DFT results

[r²SCAN+U] monoclinic Ni6OF11 [Cm]: elastic modulus c44 = 29.5 GPa, elastic modulus c55 = 69.7 GPa, elastic modulus c66 = 28.2 GPa, elastic modulus c15 = -3.9 GPa, elastic modulus c25 = 33.3 GPa, elastic modulus c35 = -1.2 GPa
[r²SCAN + spin-orbit coupling] Fe3C-type Pt3Si, electrons in the conduction band (remark: The undoped crystal's own electrons and holes change the coefficient by 10 μV/K or more up to 10²¹ per cm³ at 300 K, up to 10²¹ at 600 K and up to 10²¹ at 900 K, and the second set's often at heavier doping and lower temperature too. Those values, of which some even have their sign reversed, hang on the overlap, and on giving electrons and holes the same relaxation time): S (900 K, doping 1e+18 cm⁻³) = 4 μV/K, S (900 K, doping 1e+19 cm⁻³) = 4 μV/K, S (900 K, doping 1e+20 cm⁻³) = 2 μV/K, S (900 K, doping 1e+21 cm⁻³) = -13 μV/K